Q: What does HSE06 give for a V_O center in Ba4Ga2O7 (P21/c, #14) (site 4e at 0.01 0.66 0.18) (remark: further charges may be stable)?
A: The (2+/0) defect level above the top of the valence band is 3.18 eV and the (2+/0) defect level below the bottom of the conduction band is 1.86 eV.

Q: What does r²SCAN give for FeCoPd2Ni5 (Cm, #8)?
A: The compression modulus is 201 GPa.

Task: estimate the r²SCAN result for NiAuZn2 (I4/mmm, #139).
Answer: compression modulus 154 GPa

Q: What does PBEsol give for MgScTi4Co6 (I4/mmm, #139)?
A: The total magnetic moment per atom is 0.20 μB/atom.

Task: estimate the SCAN result for BaSrSeTe (R3m).
Answer: volume 37.0 Å^3/atom

Task: estimate the r²SCAN result for YIr2Zn3 (P6/mmm, #191).
Answer: minimum Ir–Zn interatomic distance 2.53 Å and minimum Y–Ir interatomic distance 2.98 Å

Task: estimate the HSEsol result for Mn2Ga2Se5 (P-3m1) (remark: not the ground state).
Answer: max. atomic spin moment m_s 4.595 μ_B

Task: estimate the r²SCAN result for RbCrS2 (R-3m, #166).
Answer: E_hull 0.0 meV/atom, E_coh per atom 3.75 eV per atom and crystallographic density D_x 3.87 g cm⁻³

Task: estimate the HSE06 result for the Sc3AlO6 (10-11) surface (R-3, #148) (half a plane of Sc termination above O and ScO2, from the bulk band edges).
Answer: surface electron affinity (EA) 1.07 eV

Task: estimate the r²SCAN result for magnesium boronitride (P4/mmm, #123) (+1.5% biaxial strain in the (100) plane).
Answer: calculated minimum direct energy gap 0.811 eV

Q: What does HSEsol give for RaMgPH (P3m1, #156)?
A: The lowest optical phonon frequency at Γ (imaginary shown as negative) is 126.4 1/cm.

Q: What does r²SCAN give for VRh3Al2 (P4/mmm, #123)?
A: The ρ × λ (worst axis) is 23.3 ×10⁻¹⁶ Ω m².

As measured, SrWO4 (I41/a) has a bulk modulus of 64 GPa.
Q: What does r²SCAN give for tetragonal strontium tungsten oxide?
A: The compression modulus is 74 GPa.

Q: What does r2SCAN+U give for Ba2NiRuO6 (R-3m, #166) (remark: metallic, and in good metals electrons carry most of the heat)?
A: The Pugh's ratio B/G is 2.63, the P-wave velocity V_P is 5.26 km/s, the shear sound velocity is 2.64 km/s, the Debye-averaged speed of sound is 2.96 km/s, the Θ_D is 371 K and the amorphous limit of the lattice thermal conductivity is 1.0 W m⁻¹ K⁻¹.

Task: estimate the r²SCAN result for Nb7Fe3B8 (P6/mmm).
Answer: saturation magnetic polarisation J_s 0.13 T and Fermi-level spin polarization -10 %

Q: What does r²SCAN give for MoGa12 (Im-3m, #229)?
A: The 11 component of the elastic stiffness tensor in Voigt notation is 157 GPa, the 12 component of the elastic stiffness tensor in Voigt notation is 48.3 GPa and the 44 component of the elastic stiffness tensor in Voigt notation is 61.0 GPa.